Calculated properties

crystal, space group, system, theory, remark, result
DyTiO3Cl, C2/m, -, HSE06, 4f levels left out, calculated band gap 4.9 eV
Ta2V3Mn, R-3m, -, r²SCAN, "metallic, and in good metals electrons carry most of the heat", bulk over shear modulus 2.29; longitudinal sound speed 5.75 km/s; transverse sound speed 3.02 km/s; mean sound speed 3.38 km/s; Debye temperature 413 K; minimum lattice thermal conductivity 1.1 W/(m K)
Sr4EuCl10, I4/mmm, -, r²SCAN+rVV10, -, electron density of states mass 0.70 m_e; effective density of conduction states at 300 K 1.5e+19 per cm³; distance to the next conduction band of its spin 0.07 eV; distance to the conduction bottom of the other spin 0.24 eV; hole density of states mass 10 m_e; effective density of valence states at 300 K 8.4e+20 per cm³
GeSe3, P2_1/m, (001)-plane biaxial strain: -1.6%, rev-vdW-DF2, -, "density of states within about 0.2 eV of the Fermi level 0.130 states/eV per atom; energy relative to the unstrained cell 2.584 meV/atom; mean in-plane stress, positive in tension -1.024 GPa"
InHfTaO6, P-31c, T/K = 600, r²SCAN, -, median free path (heat carriers) 30 nm; median speed (heat carriers) 2.7 km/s; median lifetime (heat carriers) 7.6 ps
Ca5Te4S, Immm, holes, r²SCAN + spin-orbit coupling, -, "highest power factor over relaxation time (with a coefficient of at least 100 microvolt per K, 300 K) 2.7 ×10¹⁰ W/(m K² s)"
MgB2O4, I-4, -, "G0W0@r²SCAN, before the exciton", -, "calculated band gap by G0W0, before the exciton 10.17 eV"
PrTbO2Br2, P4mm, -, r²SCAN+rVV10, -, electron mass (in the ab plane) 0.60 m_e; electron mass (along c) 0.76 m_e
Pt2SnSiSe2, R3, temperature: 300, Boltzmann equation in r²SCAN+rVV10, -, "mean lattice thermal conductivity at 300 K by the Boltzmann equation in r2SCAN 11.36 W/(m K); lattice thermal conductivity in its worst direction at 300 K by the Boltzmann equation in r2SCAN 10.85 W/(m K); ratio of the best direction's lattice thermal conductivity to the worst's at 300 K by the Boltzmann equation in r2SCAN 1.07; mean width of the phonons, as a share of their frequency, at 300 K by the Boltzmann equation in r2SCAN 0.34 %; share of the lattice thermal conductivity that is tunnelling between modes at 300 K by the Boltzmann equation in r2SCAN 1.01 %"
BaCoZnGa2, P4/mmm, -, r²SCAN, -, elastic constant (C11) 181 GPa; elastic constant (C12) 13.8 GPa; elastic constant (C13) 14.7 GPa; elastic constant (C33) 160 GPa; elastic constant (C44) 29.1 GPa; elastic constant (C66) 29.1 GPa
Y3PdSi2, Pnma, -, r²SCAN, -, field gradient Vzz (Pd) 19.1 ×10²¹ V/m²; field gradient's asymmetry (Pd) 0.20; quadrupole coupling size (Pd) 306 MHz; highest NQR line (Pd) 90.9 MHz
Zr2CrRh, P4/mmm, -, r²SCAN, -, states at the Fermi level per eV per atom of its element (Zr 4d) 0.32; states at the Fermi level per eV per atom of its element (Cr 3d) 0.53; states at the Fermi level per eV per atom of its element (Rh 4d) 0.22
SrIrAl4, Cmcm, -, r²SCAN, -, states at the Fermi level per eV per atom of its element (Sr 4d) 0.43; states at the Fermi level per eV per atom of its element (Ir 5d) 0.32; states at the Fermi level per eV per atom of its element (Al 3p) 0.32
KNaTeO3, P-3, -, r²SCAN, -, energy above hull 42 meV/atom; cohesive energy 3.71 eV/atom; density 3.68 g/cm³; formation energy with spin-orbit coupling -1.581 eV/atom
Y2ScAlS6, R3, -, r²SCAN shifted to the HSE06 gap, -, refractive index at long wavelengths 2.49; electronic permittivity 6.19; refractive index at 589 nm 2.65; birefringence at long wavelengths 0.019; birefringence at 589 nm 0.010; Abbe number 11
Co5Al, Cmmm, -, r²SCAN, -, volume 11 Å³/atom
NiSi2Sb, R-3m, -, r²SCAN+rVV10, -, density 5.43 g/cm³; energy above competing phases 59 meV/atom; cohesive energy 4.55 eV/atom; states at Fermi level 0.20 per eV per atom
BaPd2InSi, P4/nmm, -, r²SCAN, -, quadrupole coupling size (In) 76.8 MHz; highest NQR line (In) 12.8 MHz; field gradient Vzz (Si) -1.24 ×10²¹ V/m²; field gradient's asymmetry (Si) 0.00
TiRuO4, Cmmm, "(010) surface, ending in O over TiRuO2", r²SCAN, -, work function 5.7 eV
half-Heusler TaIrGe, -, -, r²SCAN, -, formation energy -0.7 eV/atom
LaIn3S6, P2_1/m, T/K = 300, r²SCAN, -, cubic forces at classical thermal displacements percent of harmonic 19; four phonon percent of heat carrying phonons scattering 9; tunnelling percent of conductivity 22
Ba3Sc2H6O3, R-3c, -, HSE06, -, calculated band gap 3.6 eV
Pb5S2I6, C2/m, "2D form, layer count 2", r²SCAN+rVV10, -, cleavage energy 0.4 J/m2
Ni2VAl(111), Fm-3m, "outermost layer a half layer of Al, subsurface Ni", r²SCAN, -, tensile surface stress averaged over directions 2.5 N/m
Ca2RhSnGe, C2/m, -, r²SCAN, -, resistivity times mean free path along worst axis 67.5 ×10⁻¹⁶ Ω m²
V2Al3, C2/m, +2% strain applied along the [001] axis, r²SCAN, -, lowest optical phonon at the zone centre (negative if imaginary) 195.1 cm⁻¹
CuZn2GaS4, I-42m, "Ga vacancy, in the growth that favours it most", r²SCAN with HSE06 band edges, -, formation energy with Fermi level at valence band top (charge +3) 2.75 eV; formation energy with Fermi level at valence band top (charge +2) 2.35 eV; formation energy with Fermi level at valence band top (charge -2) 4.29 eV; formation energy with Fermi level at valence band top (charge -3) 6.16 eV
Ti3SiC2, P63/mmc, dilute O solute on C's site, r²SCAN, with a chemical potential of -0.99 eV for the replaced atom, heat of solution from its element -4.56 eV
Ti6ZnAs2, P-62m, -, PBEsol, -, elastic constant C33 197.0 GPa; elastic constant C44 92.84 GPa; Poisson's ratio (Hill average) 0.267; longitudinal speed of sound in a polycrystal 6.470 km/s; transverse speed of sound in a polycrystal 3.651 km/s; elastic Debye temperature 483.4 K
ScMoO4F, C2/c, -, G0W0 with the Bethe-Salpeter equation (from r²SCAN), -, calculated optical gap by G0W0 and the Bethe-Salpeter equation 4.68 eV; energy of the lowest direct exciton by G0W0 and the Bethe-Salpeter equation 4.76 eV; calculated binding energy of the exciton that the optical gap counts 1.97 eV
VMn2B4, Immm, -, r²SCAN, -, states at the Fermi level per eV per atom of its element (V 3d) 0.54; states at the Fermi level per eV per atom of its element (Mn 3d) 0.48; states at the Fermi level per eV per atom of its element (B 2p) 0.056
Pb3TeSe8, R-3m, -, rVV10, doubtful: the cell is unstable against strain in DFT, elastic constant C11 58.68 GPa; elastic constant C12 33.18 GPa; elastic constant C13 32.20 GPa; elastic constant C33 80.24 GPa; elastic constant C44 -17.63 GPa